DFT (r2SCAN) predicts that the (10-11) surface of SrAgP [P63/mmc] (ending in half a plane of Sr over Ag) has an outer atoms move out from slab middle (Sr) of -0.40 Å.

hybrid DFT (HSE06) gives Pb4GdSb3O13 [R3m, No. 160] a theoretical least direct gap of 2.95 eV and a theoretical band gap with spin-orbit coupling of 2.36 eV.

hybrid DFT (HSE06) gives a N_O-Ca_Y pair in cubic Y2O3 [Ia-3, No. 206] a binding energy (positive if they attract) (Fermi level at mid-gap) of -0.36 eV, a binding energy (positive if they attract) (Fermi level at the conduction band's bottom) of -0.58 eV and a binding energy (positive if they attract) (between neutral defects) of 1.33 eV.

DFT (r2SCAN) gives Au2RuO3 [Pm, No. 6] a largest atomic moment of 1.09 μB and a size of the spin polarisation at Fermi level of 3 %.

hybrid DFT (HSE06) gives NaTlPb2Cl6 [R3, No. 146] a theoretical least direct gap of 4.32 eV, a theoretical band gap with spin-orbit coupling of 3.16 eV and a theoretical least direct gap with spin-orbit coupling of 3.22 eV.

DFT (r2SCAN) gives Ti11Au4Zn9 [Cmmm, No. 65] a plasma frequency of 2.53 eV, a rms Fermi velocity of 2.82 ×10⁵ m/s, a resistivity times mean free path of 23.7 ×10⁻¹⁶ Ω m², a lowest plasma frequency of 1.24 eV, a highest plasma frequency of 3.42 eV and a resistivity times mean free path along best axis of 14.0 ×10⁻¹⁶ Ω m².

r2SCAN with spin–orbit coupling gives C11H18N2O2 [P-1, No. 2] a valence spin splitting of 0.00 meV, a valence spin splitting coefficient α of 0.00 eV Å, a conduction spin splitting of 0.00 meV and a conduction spin splitting coefficient α of 0.00 eV Å.

DFT (r2SCAN) predicts that Ac(BH4)3 [Fm-3c, No. 226] has a distance to the next valence band of 0.00 eV.